We ran r²SCAN+rVV10 on LiPb2SbSe4 (space group Imma) and found that its permittivity at 633 nm (ε1) is 13 and its permittivity at 633 nm (ε2) is 28. When orthorhombic IrSi$_{2}$ (space group No. 64) is calculated with r²SCAN, the permittivity at 633 nm (ε1) is 3.4 and the permittivity at 633 nm (ε2) is 12. When orthorhombic Y$_{3}$Pd$_{3}$Al (space group No. 63) is calculated with r²SCAN, the permittivity at 633 nm (ε1) is -9.0 and the permittivity at 633 nm (ε2) is 12. When rhombohedral Sc$_{5}$Ti$_{3}$N$_{8}$ (space group No. 166) is calculated with r²SCAN, the permittivity at 633 nm (ε1) is 2.0 and the permittivity at 633 nm (ε2) is 1.5. We ran r²SCAN on tetragonal CrMn$_{5}$Co$_{2}$ (space group No. 139) and found that its permittivity at 633 nm (ε1) is 8.5 and its permittivity at 633 nm (ε2) is 25. When tetragonal Ti$_{2}$PtCu (space group No. 123) is calculated with r²SCAN, the permittivity at 633 nm (ε1) is -5.6 and the permittivity at 633 nm (ε2) is 15. When monoclinic La$_{6}$RhSe$_{5}$ (space group No. 12) is calculated with r²SCAN+rVV10, the permittivity at 633 nm (ε1) is 1.4 and the permittivity at 633 nm (ε2) is 4.6.